DFT results

Q: What does r2SCAN give for Pd1 Se1 Te1 [No. 156]?
A: The net magnetic moment μ is 0.00 Bohr magnetons per atom.

Q: What does optB86b-vdW give for Ag1 Ga1 P2 S6 [No. 5]?
A: The net magnetic moment μ is 0.00 Bohr magnetons per atom.

Task: estimate the r2SCAN result for Al1 O8 Sc1 Ta2 [No. 8].
Answer: net magnetic moment μ 0.00 Bohr magnetons per atom

Task: estimate the PBE result for Al2 Pt7 Y3 [No. 166].
Answer: net magnetic moment μ 0.00 Bohr magnetons per atom

Task: estimate the r2SCAN result for Cd5 Mg1 Zn2 [No. 38].
Answer: net magnetic moment μ 0.00 Bohr magnetons per atom

Q: What does r²SCAN+rVV10 give for CaGa2Br5Cl [P212121]?
A: The net magnetic moment μ is 0.00 Bohr magnetons per atom.

Task: estimate the r²SCAN+rVV10 result for Li2 S2 Zn1 [No. 156].
Answer: net magnetic moment μ 0.00 Bohr magnetons per atom

Q: What does PBE give for Ca1 Cu2 O4 [No. 88]?
A: The net magnetic moment μ is 0.00 Bohr magnetons per atom.